Calculated properties

trigonal Sc<sub>2</sub>Ge<sub>3</sub>Br<sub>12</sub> in No. 162; r2SCAN+rVV10; B<sub>0</sub>: 17 GPa
amorphous Al<sub>0.8</sub>Si<sub>0.2</sub>O<sub>0.64</sub>N<sub>0.64</sub>; r2SCAN+rVV10 (remark: a learned potential made the glass); vibrational specific heat (harmonic, T = 100 K): 0.200 J g⁻¹ K⁻¹; vibrational specific heat (harmonic, T = 150 K): 0.368 J g⁻¹ K⁻¹; vibrational specific heat (harmonic, T = 200 K): 0.521 J g⁻¹ K⁻¹; vibrational specific heat (harmonic, T = 250 K): 0.651 J g⁻¹ K⁻¹; vibrational specific heat (harmonic, T = 300 K): 0.756 J g⁻¹ K⁻¹; vibrational specific heat (harmonic, T = 400 K): 0.905 J g⁻¹ K⁻¹
Pm-3m YZn(111)/Fm-3m gold(111) junction; r2SCAN+rVV10; work of separation per unit area: 3.15 J/m^2; shortest nearest-neighbor distance across the interface: 2.62 Å; contact potential difference (CPD): -2.71 eV
Imma Zn2SnO4(001) [spinel (100)] on I-42d CdSnAs2(100), fit 2; r2SCAN+rVV10; work of separation per unit area: 0.599 J/m^2; shortest nearest-neighbor distance across the interface: 1.86 Å; interface dipole (ID): -0.561 eV
ordered W<sub>0.5</sub>Mo<sub>0.5</sub>S<sub>1.5</sub>Se<sub>0.5</sub>, isolated sheet, ε<sub>yy</sub> = +2%, other strain components zero, y in-plane and ⊥ shortest lattice vector; DFT-HSE06; avg. NN distance r<sub>NN</sub>: 2.416 Å; vertical distance between the top and bottom atoms: 3.234 Å; shortest W nearest-neighbour distance: 2.397 Å; d<sub>max</sub> from W to its first coordination shell: 2.531 Å
Ag2NiMn2S6 in C2/m; DFT-r2SCAN; shear modulus G: 14.8 GPa; modulus of elasticity in tension: 40.2 GPa; negative ratio of transverse to axial strain: 0.36; density: 4.39 g cm⁻³; modulus of hydrostatic compression: 34.7 GPa; universal elastic anisotropy (A<sub>U</sub>): 35
BiCoF6 in P-1; r2SCAN+U shifted to the HSE06 gap; long-wavelength index of refraction: 1.72; high-frequency relative permittivity: 2.95; 589 nm refractive index: 1.78; long-wavelength birefringence: 0.056; Δn at 589 nm: 0.078; Abbe number (ν<sub>d</sub>): 13
monoclinic HfBa<sub>2</sub>Li<sub>2</sub>Se<sub>5</sub> in No. 12; DFT-HSE06; net magnetization: 0.00 Bohr magnetons per atom
MnAlSi in I4/mmm; DFT-r2SCAN; lowest zone-centre optic mode frequency (negative when imaginary): 135.2 1/cm
monoclinic Sn<sub>3</sub>GaIr<sub>2</sub>Ba<sub>2</sub> in No. 8; DFT-r2SCAN; average QTAIM charge of Ba: 1.24 e; average QTAIM charge of Ir: -1.44 e; average QTAIM charge of Ga: 0.18 e; average QTAIM charge of Sn: 0.07 e
rhombohedral Sb<sub>2</sub>SiTe<sub>4</sub> in No. 166; r2SCAN+rVV10; average volume per atom: 30.3 Å³ per atom
Ti2CoAl3 in R-3m; SevenNet-0 (machine-learned potential); elastic stiffness coefficient c<sub>44</sub>: 51.91 GPa; Voigt-Reuss-Hill Poisson ratio ν<sub>VRH</sub>: 0.331; polycrystalline longitudinal sound velocity: 6.728 km/s; transverse acoustic velocity v<sub>T</sub> in polycrystalline form: 3.380 km/s; elastic-constant Debye temperature T<sub>D</sub>: 458.5 K
monoclinic Mn<sub>3</sub>P<sub>2</sub>O<sub>8</sub> in No. 14; r2SCAN+U; Pugh ratio (K/G): 2.34; P-wave velocity V<sub>P</sub>: 6.15 km/s; transverse elastic wave velocity v<sub>t</sub>: 3.21 km/s; mean sound velocity v<sub>m</sub>: 3.59 km/s; Debye temperature: 462 K; amorphous limit of the lattice thermal conductivity: 1.3 W/m-K
RbVF4 in Cmmm; DFT-HSE06; computed minimum direct band gap: 3.59 eV
hexagonal CdO in No. 186, Cd<sub>i</sub> (q = 0) defect, 32-atom supercell; DFT (LDA); computed energy of the lowest unoccupied state relative to the highest occupied state: 0.000 eV
monoclinic BiBaO<sub>3</sub> in No. 12, valence-band holes; r2SCAN+SOC (remark: The undoped crystal's own electrons and holes change the coefficient by 10 μV/K or more up to 10¹⁸ per cm³ at 300 K, up to 10²⁰ at 600 K and up to 10²⁰ at 900 K, and the second set's often at heavier doping and lower temperature too. Those values, of which some even have their sign reversed, hang on the gap, and on giving electrons and holes the same relaxation time. r2SCAN usually makes a gap too narrow. HSE06 gives these bands a gap of 0.59 eV); maximum S²σ/τ at 300 K: 29 ×10¹⁰ W/(m K² s); maximum S²σ/τ at 600 K: 56 ×10¹⁰ W/(m K² s); maximum S²σ/τ at 900 K: 75 ×10¹⁰ W/(m K² s)
tetragonal Ga<sub>2</sub>MgSc<sub>2</sub> in No. 127; DFT-r2SCAN; absorption cross section per unit volume of a small sphere in water from 400 to 700 nm: 22 μm²/μm³; absorption cross section per unit volume of a small sphere in water from 700 to 1350 nm: 7.0 μm²/μm³
LiAu2F6 in P321, on the lattice of LiCu2F6; DFT-r2SCAN; mean density of states in a window of roughly ±0.2 eV centred on E<sub>F</sub>: 0.376 states/eV per atom
cubic AlIrRuHf in No. 216, valence-band holes; HSE06+SOC; 300 K Seebeck coefficient when doped to 1e+18 carriers per cubic centimeter: 350 μV/K; 300 K Seebeck coefficient when doped to 1e+19 carriers per cubic centimeter: 164 μV/K; 300 K Seebeck coefficient when doped to 1e+20 carriers per cubic centimeter: 53 μV/K
tetragonal TiPtO<sub>4</sub> in No. 109, temperature: 300; r2SCAN+U; c-axis lattice thermal conductivity at 300 K from the Boltzmann transport equation with r2SCAN+U: 21.18 W/m-K
Ag7PaSe6 in R3; DFT-r2SCAN; hull distance: 0.0 meV atom⁻¹; cohesive energy (E<sub>coh</sub>): 3.46 eV per atom; density: 7.22 g cm⁻³; formation energy per atom including spin-orbit coupling: -0.492 eV per atom
monoclinic C<sub>6</sub>H<sub>10</sub>CdCl<sub>4</sub>N<sub>2</sub> in No. 14; r2SCAN+rVV10; N RMS displacement per axis at 0 K: 0.073 Å; H RMS displacement per axis at 0 K: 0.142 Å; Cd RMS displacement per axis at 0 K: 0.046 Å; C RMS displacement per axis at 0 K: 0.069 Å; Cl RMS displacement per axis at 0 K: 0.066 Å
Li2SrSnSe4 in I-42m; DFT (LDA); E<sub>f</sub>: -1.16 eV per atom
rhombohedral Al<sub>2</sub>Zn<sub>3</sub>Te<sub>6</sub> in No. 146; r2SCAN+rVV10; computed smallest direct gap including spin–orbit coupling (SOC): 1.94 eV